{"formula": "AuSe2", "sg": "Pma2", "xc": "DFT (r2SCAN)", "energy above the hull (EAH) [meV/atom]": 34, "cohesive energy [eV per atom]": 2.88, "electronic density of states at the Fermi level N(EF) [per eV per atom]": 0.04, "unrenormalised electronic heat capacity coefficient [mJ/(mol K²)]": 0.30, "crystallographic density Dx [g/cm^3]": 8.27, "heat of formation with spin-orbit effects included [eV per atom]": -0.052}
{"formula": "Mg2Sn", "sg": "Pnma", "xc": "DFT (r2SCAN)", "energy above the hull (EAH) [meV/atom]": 76, "cohesive energy [eV per atom]": 2.41, "electronic density of states at the Fermi level N(EF) [per eV per atom]": 0.21, "unrenormalised electronic heat capacity coefficient [mJ/(mol K²)]": 1.47, "crystallographic density Dx [g/cm^3]": 3.90, "heat of formation with spin-orbit effects included [eV per atom]": -0.186, "observed": "Mg2Sn (antifluorite, Fm-3m): density 3.57 g/cm³, formation enthalpy -76.57 kJ/mol, or -0.2645 eV/atom (300 K)"}
{"formula": "La3Ag2Zn7", "sg": "R-3m", "xc": "DFT (r2SCAN)", "energy above the hull (EAH) [meV/atom]": 54, "cohesive energy [eV per atom]": 2.62, "electronic density of states at the Fermi level N(EF) [per eV per atom]": 0.56, "unrenormalised electronic heat capacity coefficient [mJ/(mol K²)]": 15.7, "crystallographic density Dx [g/cm^3]": 7.52}
{"formula": "Ge4Pd6Y", "sg": "P-6m2", "xc": "DFT (r2SCAN)", "energy above the hull (EAH) [meV/atom]": 0.0, "cohesive energy [eV per atom]": 4.69, "electronic density of states at the Fermi level N(EF) [per eV per atom]": 0.38, "unrenormalised electronic heat capacity coefficient [mJ/(mol K²)]": 9.9, "crystallographic density Dx [g/cm^3]": 9.41}
{"formula": "Se6SrY4", "sg": "Cmcm", "xc": "r2SCAN+rVV10", "energy above the hull (EAH) [meV/atom]": 25, "cohesive energy [eV per atom]": 5.42, "electronic density of states at the Fermi level N(EF) [per eV per atom]": 0.30, "unrenormalised electronic heat capacity coefficient [mJ/(mol K²)]": 7.7, "crystallographic density Dx [g/cm^3]": 5.32}
{"formula": "L10 PtV", "xc": "DFT (r2SCAN)", "energy above the hull (EAH) [meV/atom]": 41, "cohesive energy [eV per atom]": 5.81, "electronic density of states at the Fermi level N(EF) [per eV per atom]": 0.64, "unrenormalised electronic heat capacity coefficient [mJ/(mol K²)]": 3.04, "crystallographic density Dx [g/cm^3]": 14.38, "heat of formation with spin-orbit effects included [eV per atom]": -0.634}
{"formula": "Ge3Ni5Y", "sg": "Pnma", "xc": "DFT (r2SCAN)", "energy above the hull (EAH) [meV/atom]": 0.0, "cohesive energy [eV per atom]": 4.86, "electronic density of states at the Fermi level N(EF) [per eV per atom]": 0.45, "unrenormalised electronic heat capacity coefficient [mJ/(mol K²)]": 9.63, "crystallographic density Dx [g/cm^3]": 8.10}
{"formula": "Pr2Ni12As7", "sg": "P-6", "xc": "DFT (r2SCAN)", "energy above the hull (EAH) [meV/atom]": 14, "electronic density of states at the Fermi level N(EF) [per eV per atom]": 0.46, "unrenormalised electronic heat capacity coefficient [mJ/(mol K²)]": 22.9, "crystallographic density Dx [g/cm^3]": 8.53}
{"formula": "CNi4Sr", "sg": "P6/mmm", "xc": "DFT (r2SCAN)", "energy above the hull (EAH) [meV/atom]": 75, "cohesive energy [eV per atom]": 4.67, "electronic density of states at the Fermi level N(EF) [per eV per atom]": 0.59, "unrenormalised electronic heat capacity coefficient [mJ/(mol K²)]": 8.28, "crystallographic density Dx [g/cm^3]": 7.30}
{"formula": "Ge4Ir4LaSr", "sg": "P4/mmm", "xc": "DFT (r2SCAN)", "energy above the hull (EAH) [meV/atom]": 14, "cohesive energy [eV per atom]": 5.75, "electronic density of states at the Fermi level N(EF) [per eV per atom]": 0.38, "unrenormalised electronic heat capacity coefficient [mJ/(mol K²)]": 9.1, "crystallographic density Dx [g/cm^3]": 11.34, "heat of formation with spin-orbit effects included [eV per atom]": -0.762}
{"formula": "Zr3TaV8", "sg": "R3m", "xc": "DFT (r2SCAN)", "energy above the hull (EAH) [meV/atom]": 73, "cohesive energy [eV per atom]": 5.16, "electronic density of states at the Fermi level N(EF) [per eV per atom]": 1.51, "unrenormalised electronic heat capacity coefficient [mJ/(mol K²)]": 42.8, "crystallographic density Dx [g/cm^3]": 7.26, "heat of formation with spin-orbit effects included [eV per atom]": 0.037}
{"formula": "Au2CoZr5", "sg": "Pbam", "xc": "DFT (r2SCAN)", "energy above the hull (EAH) [meV/atom]": 62, "cohesive energy [eV per atom]": 5.36, "electronic density of states at the Fermi level N(EF) [per eV per atom]": 0.93, "unrenormalised electronic heat capacity coefficient [mJ/(mol K²)]": 17.44, "crystallographic density Dx [g/cm^3]": 9.28, "heat of formation with spin-orbit effects included [eV per atom]": -0.394}
{"formula": "Si2SrZn4", "sg": "Cmmm", "xc": "DFT (r2SCAN)", "energy above the hull (EAH) [meV/atom]": 90, "cohesive energy [eV per atom]": 2.63, "electronic density of states at the Fermi level N(EF) [per eV per atom]": 0.22, "unrenormalised electronic heat capacity coefficient [mJ/(mol K²)]": 3.64, "crystallographic density Dx [g/cm^3]": 5.44}
{"formula": "LaMg2RhSr", "sg": "P4/mmm", "xc": "DFT (r2SCAN)", "energy above the hull (EAH) [meV/atom]": 74, "cohesive energy [eV per atom]": 3.25, "electronic density of states at the Fermi level N(EF) [per eV per atom]": 0.61, "unrenormalised electronic heat capacity coefficient [mJ/(mol K²)]": 7.25, "crystallographic density Dx [g/cm^3]": 4.19}
{"formula": "AgNb14O36", "sg": "Immm", "xc": "DFT (r2SCAN)", "energy above the hull (EAH) [meV/atom]": 19, "cohesive energy [eV per atom]": 6.59, "electronic density of states at the Fermi level N(EF) [per eV per atom]": 0.07, "unrenormalised electronic heat capacity coefficient [mJ/(mol K²)]": 8.2, "crystallographic density Dx [g/cm^3]": 4.58}
{"formula": "AsP5Sr8", "sg": "I-4", "xc": "r2SCAN+rVV10", "energy above the hull (EAH) [meV/atom]": 57, "cohesive energy [eV per atom]": 3.85, "electronic density of states at the Fermi level N(EF) [per eV per atom]": 0.91, "unrenormalised electronic heat capacity coefficient [mJ/(mol K²)]": 30.1, "crystallographic density Dx [g/cm^3]": 3.91}